First-principles data

## chalcopyrite LiAlTe2
r2SCAN+rVV10 and r2SCAN results
Fröhlich coupling constant α for electrons: 0.544
electron polaron binding energy: 22 meV
electron-polaron mass m_pol: 0.42 m0
α_h: 0.644
E_bind of the hole polaron: 26 meV
m* (hole polaron): 0.57 m0

## Cu2GaAlSe4 (I-4)
r2SCAN results
average Bader volume of Cu: 15.2 Å^3
average Bader volume of Ga: 14.6 Å^3
average Bader volume of Al: 6.5 Å^3
average Bader volume of Se: 30.5 Å^3

## thortveitite-type Sc2Ge2O7 (C2/m), electron carriers
r2SCAN + SOC results
Seebeck coefficient (1e+18 cm⁻³ doping, 600 K): -727 uV/K
Seebeck coefficient (1e+19 cm⁻³ doping, 600 K): -529 uV/K
Seebeck coefficient (1e+20 cm⁻³ doping, 600 K): -334 uV/K
Seebeck coefficient (1e+21 cm⁻³ doping, 600 K): -157 uV/K

## BaZnGeSe4 (Ama2)
r2SCAN+rVV10 and r2SCAN results
band center of the strongest IR absorption: 207 cm⁻¹
infrared intensity I_IR of the strongest IR-active phonon: 258 km/mol
infrared intensity sum: 1167 km/mol
highest polar LO phonon frequency: 305 cm⁻¹